We ran r²SCAN, for the best-conducting or the mean polarisation on the titanium oxide Ti11O18 (space group P1, triclinic) (wavelength: 633, thickness: 10) (remark: above a zero of ε1 at 0.11 eV that is too damped to count) and found that its lowest plasmon energy (best-conducting or mean polarization) is 2.51 eV.